DFT results

| Compound | Space group | Theory | Stabilization energy of the best altermagnetic state over the best non-altermagnetic state [meV per magnetic atom] |
|---|---|---|---|
| MoSn<sub>2</sub>O<sub>6</sub> | Cc, no. 9 | r2SCAN+U | -4.3 |